Simulation summary

Calculations on the 3d core orbital of barium in barium niobium oxide (Ba2Nb5O9) (space group P4/mmm) (reference: barium, in space group 229) with DFT (r2SCAN) yield a Fermi-referenced EB of 780.75 eV, a core-level shift of 0.25 eV, an initial-state contribution to the core-level shift of -1.13 eV and a screening contribution to the core-level shift of 1.39 eV.
With r²SCAN+rVV10 with dielectric-dependent hybrid r²SCAN band edges, we obtain for P-4m2 AlInAs2(100) [zincblende (110)] on I-42d AgInS2(110), fit 2 (remark: not checked against measurements) a valence band lineup (AlInAs2 measured from AgInS2) of 0.98 eV and a conduction band lineup (AlInAs2 measured from AgInS2) of 0.81 eV.
With r²SCAN+U shifted to the HSE06 gap, we obtain for potassium cobalt oxide (KCoO2) (space group I-42d) a static index of refraction (electronic only) of 1.99, an electronic dielectric constant of 3.97, an optical constant n at 589 nm of 2.12, a Δn(λ → ∞) of 0.086, a birefringence at 589 nm of 0.073 and a νd of 8.0.
With DFT (r2SCAN), we obtain for yttrium rhodium arsenide (Y2Rh12As7) (space group P-3) a plasma frequency ωp of 2.20 eV, an rms Fermi velocity ⟨v_F²⟩^(1/2) of 2.12 ×10⁵ m/s, a resistivity–mean free path product (ρλ) of 25.0 ×10⁻¹⁶ Ω m², a lowest Drude plasma frequency of 1.86 eV, a highest plasma frequency ωp in any direction of 2.75 eV and an electrical resistivity times electron mean free path (ρ·λ) for transport along the best axis of 16.8 ×10⁻¹⁶ Ω m².
With r²SCAN+D4, we obtain for Bi2Po2S (space group R-3m) a G-modulus of 17 GPa and a modulus of elasticity in tension of 42 GPa.
With r²SCAN+rVV10, we obtain for copper manganese telluride (Cu4MnTe4) (space group I-42m) a crystal density of 6.59 g/cc, a signed distance to the hull of all other phases (positive above) of 28 meV atom⁻¹, an atomization energy per atom of 3.50 eV/atom and a DOS at the Fermi level of 0.46 per eV per atom.
With r²SCAN + SOC, we obtain for BaTe3O7 (space group P21/c) a spin-orbit-induced spin splitting in the valence band of 0.00 meV, a k-linear spin-splitting coefficient of the valence band of 0.00 eV Å, a spin splitting ΔCB of 0.00 meV and a spin-splitting parameter α of the conduction band of 0.00 eV Å.
Calculations on Mg vacancy in Mg2TiO4 (space group P4122) (site 4a at 0 0.25 0, in the growth that favours it most) with r²SCAN with HSE06 band edges yield a formation energy for EF in the middle of the band gap of 1.95 eV.
With HSE06 + SOC, we obtain for holes in BaAgBiSe3 (space group P21/m) a (PF/τ)_max (300 K) of 8.5 ×10¹⁰ W/(m K² s), a (PF/τ)_max (600 K) of 12 ×10¹⁰ W/(m K² s) and a (PF/τ)_max (900 K) of 15 ×10¹⁰ W/(m K² s).
With DFT (r2SCAN), we obtain for calcium magnesium platinum silicide (Ca2MgPt4Si3) (space group P-4m2) a heat of formation of -1.00 eV/atom.
Calculations on MnNiTeO6 (space group P42nm) with r²SCAN+U yield an absolute value of the nuclear quadrupole coupling constant of manganese of 7.11 MHz, a position of the highest-frequency peak in the manganese NQR spectrum of 2.13 MHz, an electric field gradient (EFG) Vzz at tellurium nuclei of -2.16 ×10²¹ V/m² and a ηQ(Te) of 0.75.
With DFT (r2SCAN), we obtain for zirconium niobium oxide (ZrNbO4) (space group C2/m) a magnetic moment per atom of 0.00 μ_B/atom.